Computed values

Q: What does DFT (HSE06) give for spinel Ni2GeO4?
A: The band gap of the HSE06 run from which G0W0 starts is 3.90 eV.